First-principles data

According to r2SCAN, Mg2Hf2Sc in I4/mmm (remark: doubtful) has a density of states within about 0.2 eV of the Fermi level of 0.872 states/eV per atom.

According to BLYP, Hf1 Ta3 W4 in No. 123 has a density of states within about 0.2 eV of the Fermi level of 0.925 states/eV per atom.